Simulation summary

Calculations on Al2GeSiO7 (Cm) with GGA-PBE yield a unit cell volume (Z = 2) of 236.4 Å³.
With HISS, we obtain for Ba2AuO2Cl (R-3m) a cell volume (hexagonal axes) of 464.3 Å³ and a number of atoms in the cell of 18.